DFT results

Within BEEF-vdW, the (101̄0) surface of UOs₂ intermetallic (space group P6₃/mmc, No. 194) (9.3 Å thin film) is found to have a near-Fermi-level density of states (DOS, window half-width ≈ 0.2 eV) of 2.139 states/eV per atom. Zr₄RuCu intermetallic (space group Cmmm, No. 65) was studied in PET-OMAD-S (machine-learned potential), where its softest optical mode frequency at q = 0 (negative if unstable) equals 89.99 1/cm. Within r2SCAN+U+rVV10, Ca₃Fe₂O₅Cl₂ (space group I4/mmm, No. 139) is found to have a distance to the convex hull of 16 meV/atom and a crystal density of 3.73 g/cc. Within DFT-r2SCAN, Sn8PbSi (space group I-4) is found to have a ΔHf of 0.07 eV atom⁻¹. AgPb4O4Cl (space group P4/n) was studied in r2SCAN and r2SCAN+rVV10, where its wavenumber of the highest-lying longitudinal polar phonon equals 520 1/cm. Within DFT-HSE06, the (101) surface of RbCuO (rubidium copper oxide) (space group I4/mmm, No. 139) (terminated by a half-occupied layer of Rb, with O beneath, from the bulk band edges) is found to have a conduction band minimum below the vacuum level of 0.03 eV. Sn2TiS5Se (space group Cm) was studied in DFT-HSE06, where its calculated band-gap energy equals 0.96 eV. cubic CdSe (110) with an AgInSe₂ (110) overlayer was studied in r2SCAN+rVV10 with HSE06 band edges, where its VBM of AgInSe₂ relative to CdSe equals 0.352 eV and its CBM of AgInSe₂ relative to CdSe equals -0.155 eV. Within DFT-r2SCAN, Ni2VGa (space group P4/mmm) is found to have a Ga 4p PDOS per atom integrated over occupied states of 2.6 and an occupied Ga 4p band centre relative to EF of -4.76 eV. Within r2SCAN+U shifted to the HSE06 gap, Ag₃Ni₂F₇ (silver nickel fluoride) (space group I4/mmm, No. 139) is found to have a refractive index extrapolated to infinite wavelength of 1.68, an optical dielectric constant of 2.84, a n at 589 nm of 1.71, a double refraction at long wavelengths of 0.003, a 589 nm birefringence of 0.003 and an Abbe's number of 41. Zn3WN4 (space group Pmn21) was studied in DFT-HSE06, where its ΔHf equals -0.29 eV atom⁻¹. TmSc₃(BO₃)₄ (space group P1̄, No. 2) was studied in DFT-HSE06 (remark: 4f levels left out), where its calculated band-gap energy equals 6.30 eV. NaCl-type strontium monoxide was studied in DFT-PBEsol (remark: doubtful), where its compression modulus equals 94 GPa. Experiment gives it a bulk modulus of 87.3 GPa (298 K, adiabatic). Within DFT-r2SCAN, Ti₂PTe (space group R3m, No. 160) is found to have a closest Ti–P contact distance of 2.44 Å and a closest Ti–Te contact distance of 2.85 Å. Within r2SCAN+U, KFeGaF₆ (potassium iron gallium fluoride) (space group C2/c, No. 15) is found to have a conduction-band effective mass of 0.60 m_e. Li₂GeS₃ (lithium metathiogermanate) (space group P6₁, No. 169) was studied in G0W0 with spin-orbit coupling, where its calculated band-gap energy equals 3.90 eV.